Ba3S2Se (Immm) (T/K = 300) was studied in r2SCAN+rVV10, where its median mean free path (MFP) of heat-conducting phonons equals 53 nm, its median group velocity of heat-carrying phonons equals 1.9 km s⁻¹ and its median relaxation time τ of the heat carriers equals 25 ps.

the thulium uranium oxide Tm6UO12 (R-3) (T/K = 600) was studied in r2SCAN meta-GGA, where its median mean free path (MFP) of heat-conducting phonons equals 27 nm, its median group velocity of heat-carrying phonons equals 2.6 km s⁻¹ and its median relaxation time τ of the heat carriers equals 8.4 ps.

SnP2Se3S3 (R3) (at 600 K) was studied in r2SCAN+rVV10, where its median mean free path (MFP) of heat-conducting phonons equals 34 nm, its median group velocity of heat-carrying phonons equals 2.3 km s⁻¹ and its median relaxation time τ of the heat carriers equals 12 ps.

the barium strontium oxide BaSrO2 (R-3m) (T/K = 300) was studied in r2SCAN meta-GGA, where its median mean free path (MFP) of heat-conducting phonons equals 14 nm, its median group velocity of heat-carrying phonons equals 2.5 km s⁻¹ and its median relaxation time τ of the heat carriers equals 5.4 ps.

the gadolinium oxide GdO2 (C2/m) (T/K = 600) was studied in r2SCAN meta-GGA, where its median mean free path (MFP) of heat-conducting phonons equals 17 nm, its median group velocity of heat-carrying phonons equals 2.8 km s⁻¹ and its median relaxation time τ of the heat carriers equals 5.6 ps.

Ge3Te2Se (P3m1) (at 600 K) was studied in r2SCAN+rVV10, where its median mean free path (MFP) of heat-conducting phonons equals 4.5 nm, its median group velocity of heat-carrying phonons equals 1.7 km s⁻¹ and its median relaxation time τ of the heat carriers equals 2.5 ps.

Within r2SCAN meta-GGA, the zirconium ruthenium antimonide Zr2Ru3Sb2 (R3m) (T/K = 300) is found to have a median mean free path (MFP) of heat-conducting phonons of 36 nm, a median group velocity of heat-carrying phonons of 2.7 km s⁻¹ and a median relaxation time τ of the heat carriers of 13 ps.

Within r2SCAN+U, the nickel palladium oxide Ni3PdO6 (R3) (T/K = 600) is found to have a median mean free path (MFP) of heat-conducting phonons of 30 nm, a median group velocity of heat-carrying phonons of 3.7 km s⁻¹ and a median relaxation time τ of the heat carriers of 6.1 ps.

Within r2SCAN+rVV10, K4BeAs2 (R-3m) (at 300 K) is found to have a median mean free path (MFP) of heat-conducting phonons of 14 nm, a median group velocity of heat-carrying phonons of 1.9 km s⁻¹ and a median relaxation time τ of the heat carriers of 6.7 ps.

Within r2SCAN+U, ScCrO3 (Pnma) (at 300 K) is found to have a median mean free path (MFP) of heat-conducting phonons of 22 nm, a median group velocity of heat-carrying phonons of 4.1 km s⁻¹ and a median relaxation time τ of the heat carriers of 4.1 ps.

GdOPZn (R-3m) (T/K = 600) was studied in r2SCAN meta-GGA, where its median mean free path (MFP) of heat-conducting phonons equals 31 nm, its median group velocity of heat-carrying phonons equals 2.6 km s⁻¹ and its median relaxation time τ of the heat carriers equals 13 ps.

CrLa3O6S3W (P63/m) (T/K = 600) was studied in r2SCAN meta-GGA, where its median mean free path (MFP) of heat-conducting phonons equals 9.2 nm, its median group velocity of heat-carrying phonons equals 2.6 km s⁻¹ and its median relaxation time τ of the heat carriers equals 3.6 ps.